Computed values

## half-Heusler HfNiPb
rSCAN results
formation energy from the elements: -0.42 eV/atom

## Ti6AlSb in Amm2, #38
r2SCAN results
formation energy from the elements: -0.35 eV/atom